Simulation summary

Within r2SCAN meta-GGA, monoclinic K₂O₅S₂ [P2₁/m, no. 11] is found to have a mean Bader basin volume V_Bader of K of 20.1 Å³, a mean Bader basin volume V_Bader of S of 11.5 Å³ and a mean Bader basin volume V_Bader of O of 18.8 Å³. monoclinic AlBa₂Sn₃ [Cm, no. 8] was studied in r2SCAN meta-GGA, where its mean Bader basin volume V_Bader of Ba equals 30.7 Å³, its mean Bader basin volume V_Bader of Al equals 23.5 Å³ and its mean Bader basin volume V_Bader of Sn equals 40.5 Å³. MgCrSi4O10 [P4/ncc] was studied in r2SCAN+U, where its mean Bader basin volume V_Bader of Mg equals 5.2 Å³, its mean Bader basin volume V_Bader of Cr equals 14.6 Å³, its mean Bader basin volume V_Bader of Si equals 2.7 Å³ and its mean Bader basin volume V_Bader of O equals 16.2 Å³. tetragonal Cu₂HfTi₃ [P4mm, no. 99] was studied in r2SCAN meta-GGA, where its mean Bader basin volume V_Bader of Hf equals 19.4 Å³ and its mean Bader basin volume V_Bader of Cu equals 18.3 Å³. CrFeNi2 [P4/mmm] was studied in r2SCAN meta-GGA, where its mean Bader basin volume V_Bader of Cr equals 10.2 Å³, its mean Bader basin volume V_Bader of Fe equals 11.3 Å³ and its mean Bader basin volume V_Bader of Ni equals 12.1 Å³. orthorhombic Nb₆TaTi₅ [Cmmm, no. 65] was studied in r2SCAN meta-GGA, where its mean Bader basin volume V_Bader of Ti equals 12.6 Å³, its mean Bader basin volume V_Bader of Ta equals 20.6 Å³ and its mean Bader basin volume V_Bader of Nb equals 21.6 Å³. tetragonal Ag₆BaSn₂ [P4/mmm, no. 123] was studied in r2SCAN meta-GGA, where its mean Bader basin volume V_Bader of Ba equals 28.2 Å³, its mean Bader basin volume V_Bader of Ag equals 20.2 Å³ and its mean Bader basin volume V_Bader of Sn equals 28.2 Å³. orthorhombic AgHfZn₂ [Cmcm, no. 63] was studied in r2SCAN meta-GGA, where its mean Bader basin volume V_Bader of Hf equals 16.0 Å³, its mean Bader basin volume V_Bader of Ag equals 20.1 Å³ and its mean Bader basin volume V_Bader of Zn equals 15.4 Å³. tinaksite (Ca₂HK₂NaO₂₀Si₇Ti) was studied in r2SCAN meta-GGA, where its mean Bader basin volume V_Bader of K equals 21.0 Å³, its mean Bader basin volume V_Bader of Na equals 8.2 Å³, its mean Bader basin volume V_Bader of Ca equals 11.8 Å³, its mean Bader basin volume V_Bader of Ti equals 7.0 Å³, its mean Bader basin volume V_Bader of H equals 1.4 Å³ and its mean Bader basin volume V_Bader of Si equals 2.8 Å³. C20H12B2Br2 [P21/c] was studied in r2SCAN+rVV10, where its mean Bader basin volume V_Bader of C equals 11.1 Å³, its mean Bader basin volume V_Bader of H equals 6.7 Å³, its mean Bader basin volume V_Bader of B equals 3.4 Å³ and its mean Bader basin volume V_Bader of Br equals 35.5 Å³. Within r2SCAN meta-GGA, orthorhombic C₂MoY [Pnma, no. 62] is found to have a mean Bader basin volume V_Bader of Y of 12.8 Å³, a mean Bader basin volume V_Bader of Mo of 12.7 Å³ and a mean Bader basin volume V_Bader of C of 13.3 Å³. Within r2SCAN meta-GGA, orthorhombic Al₂Y₂Zn [Immm, no. 71] is found to have a mean Bader basin volume V_Bader of Y of 18.6 Å³, a mean Bader basin volume V_Bader of Zn of 26.6 Å³ and a mean Bader basin volume V_Bader of Al of 23.7 Å³. Within r2SCAN meta-GGA, ZrPdAu2 [Pmmn] is found to have a mean Bader basin volume V_Bader of Zr of 12.8 Å³, a mean Bader basin volume V_Bader of Pd of 17.4 Å³ and a mean Bader basin volume V_Bader of Au of 19.9 Å³. Within r2SCAN meta-GGA, tetragonal AuIr₂Sc₃ [P4/mmm, no. 123] is found to have a mean Bader basin volume V_Bader of Sc of 10.0 Å³, a mean Bader basin volume V_Bader of Ir of 24.7 Å³ and a mean Bader basin volume V_Bader of Au of 25.7 Å³. Within r2SCAN meta-GGA, tetragonal Al₅CaPd [P4/mmm, no. 123] is found to have a mean Bader basin volume V_Bader of Ca of 12.5 Å³, a mean Bader basin volume V_Bader of Pd of 35.0 Å³ and a mean Bader basin volume V_Bader of Al of 16.2 Å³. Within r2SCAN+rVV10, monoclinic C₁₃H₁₄BrNO [P2₁, no. 4] is found to have a mean Bader basin volume V_Bader of C of 9.5 Å³, a mean Bader basin volume V_Bader of H of 6.6 Å³, a mean Bader basin volume V_Bader of O of 18.7 Å³, a mean Bader basin volume V_Bader of N of 12.0 Å³ and a mean Bader basin volume V_Bader of Br of 34.8 Å³.